VW3O8 (Imm2, No. 44) was studied in PBEsol+DMFT, where its electronic specific heat coefficient equals 14.92 mJ/(mol K²).
Within DFT (r2SCAN), Sc2Nb (C2/m, No. 12) is found to have an energy above the convex hull of 80 meV atom⁻¹, a cohesive energy Ec of 4.75 eV atom⁻¹, a total DOS at the Fermi energy of 0.85 per eV per atom, a bare electronic specific heat coefficient γ of 6.00 mJ/(mol K²) and a mass density of 4.62 g cm⁻³.
Within DFT (r2SCAN), Cu6In2N (Fm-3m, No. 225) is found to have a lowest zone-centre optic mode frequency (negative when imaginary) of 51.43 cm^-1, a coefficient of linear expansion at 300 K averaged over the three principal axes of 18.19 ppm/°C, a macroscopic Grüneisen parameter at 300 K of 2.315, a Cp at 300 K of 223.56 J/(mol K) and an entropy at 298.15 K of 352.35 J/(mol K).
Ir2Pt6Si3B (Cm, No. 8) (element: B) was studied in a learned potential, harmonic, on a structure that the potential relaxed and DFT didn't, where its upper edge divided by lower edge of the lowest-frequency gap in the phonon spectrum computed with a machine-learning force field (1 without a gap) equals 1.69, its ZPE (MLIP) equals 41.6 meV atom⁻¹, its vibrational entropy at 298 K from a machine-learning potential equals 358 J/(mol K), its boron phonon band centre from a machine-learned interatomic potential equals 534 cm^-1 and its MLIP-predicted per-axis RMS thermal displacement of B atoms at 298 K equals 0.073 angstrom.
Within r2SCAN, quasi-harmonic to first order, at constant pressure, with the electrons' part, if any, Nb3N5 (Cmcm, No. 63) is found to have a CP (r²SCAN, T = 300 K) of 147.2 J/(mol K).
Within DFT (r2SCAN), Sc6Ag5In (Cmmm, No. 65) is found to have an energy above the convex hull of 8 meV atom⁻¹, a cohesive energy Ec of 3.73 eV atom⁻¹, a total DOS at the Fermi energy of 0.66 per eV per atom, a bare electronic specific heat coefficient γ of 18.7 mJ/(mol K²) and a mass density of 6.28 g cm⁻³.
BaCaAuBi (F-43m) was studied in r2SCAN+rVV10, where its Cv (T = 50 K) equals 66.4 J/(mol K), its Cv (T = 100 K) equals 88.4 J/(mol K), its Cv (T = 200 K) equals 96.4 J/(mol K), its Cv (T = 298 K) equals 98.4 J/(mol K), its Cv (T = 600 K) equals 99.6 J/(mol K) and its Cv (T = 1000 K) equals 99.6 J/(mol K).
Within DFT (r2SCAN), Sr3Ni2Ga9 (Immm) is found to have an energy above the convex hull of 114 meV atom⁻¹, a cohesive energy Ec of 3.30 eV atom⁻¹, a total DOS at the Fermi energy of 0.42 per eV per atom, a bare electronic specific heat coefficient γ of 14.0 mJ/(mol K²) and a mass density of 6.01 g cm⁻³.